{"compound": "Ba2 O5 W1", "space_group": "Pnma", "system": "+1.5% biaxial strain in the (001) plane, other dimensions held", "method": "HSE06 hybrid DFT", "mean distance to the nearest neighbour [Å]": 2.090, "shortest distance from Ba to its first shell of neighbours [Å]": 2.598, "longest distance from Ba to its first shell of neighbours [Å]": 3.095}
{"compound": "La1 Pt2 Sn1", "space_group": "P6₃/mmc", "method": "r2SCAN meta-GGA", "resistivity times mean free path along worst axis [×10⁻¹⁶ Ω m²]": 17.4}
{"compound": "La1 Lu1 N4 O2 Ta2", "space_group": "Fmm2", "method": "LC-ωPBE", "calculated smallest direct gap [eV]": 7.024, "median energy of the optical transitions [eV]": 11.65}
{"compound": "Al1 Ni1 S2", "space_group": "I2₁2₁2₁", "system": "double counting: fixed, bands: pbesol, kelvin: 600", "method": "PBEsol+DMFT at 600 K with no U on the anions and a fixed double counting", "magnetic ions' share of the states at the poorer edge of the gap by DMFT, taken as 0 if there is no gap or a wide band sets it [%]": 56}
{"compound": "Ag2 H6 Ir1 Li1", "space_group": "P3̄m1", "method": "r2SCAN meta-GGA", "r2SCAN gap without the coupling [eV]": 1.72}
{"compound": "Ga3 Ir4 Mg1", "space_group": "R3̄m", "method": "r2SCAN meta-GGA", "states at Fermi level with spin-orbit coupling [per eV per atom]": 0.15}
{"compound": "Co2 Cr1 Rh1", "space_group": "I4̄m2", "method": "r2SCAN meta-GGA", "resistivity times mean free path along worst axis [×10⁻¹⁶ Ω m²]": 9.89, "spin polarisation of current [%]": -16}
{"compound": "Mg2 Zn15 Zr2", "space_group": "R3̄m", "method": "r2SCAN meta-GGA", "nearest neighbours (Zn–Zn) [Å]": 2.48, "nearest neighbours (Mg–Zn) [Å]": 2.66, "nearest neighbours (Zr–Zn) [Å]": 3.02}
{"compound": "Ga2 O1 Y4", "space_group": "Cmce", "system": "(010) surface plane", "method": "r2SCAN meta-GGA", "work function [eV]": 2.95}
{"compound": "RbAu(N3)4", "space_group": "C2/c", "method": "r2SCAN meta-GGA", "nearest neighbours (N–N) [Å]": 1.14, "nearest neighbours (Au–N) [Å]": 2.04, "nearest neighbours (Rb–N) [Å]": 3.06}
{"compound": "Al1 Ni1 O4 Sc1", "space_group": "P4₁22", "method": "r2SCAN+U", "net magnetic moment [μB/atom]": 0.00}
{"compound": "Cu4Mo5O17", "space_group": "P-1", "method": "HSE06 with spin–orbit coupling", "remark": "The electrons are so heavy that they may hop rather than move in bands, which the calculation assumes", "undoped conductivity over relaxation time (best conducting, 900 K) [×10¹⁸ per Ω m s]": 0.00019, "undoped conductivity over relaxation time (second, 900 K) [×10¹⁸ per Ω m s]": 0.00013, "undoped conductivity over relaxation time (third, 900 K) [×10¹⁸ per Ω m s]": 0.00011}